Simulation summary

[r2SCAN+rVV10] orthorhombic Th₂SeS₂ [Pnma], nonmagnetic calculation: density = 8.32 g/cm³, cohesive energy = 6.47 eV/atom, states at Fermi level = 0.444 per eV per atom